Computed values

| Crystal | Space group | Functional | Unit cell volume (18 atoms) [Å³] | Volume per atom [Å³] |
|---|---|---|---|---|
| Pd4Ag5 intermetallic | Immm, No. 71 | EAM (force field) | 285.5 | 15.86 |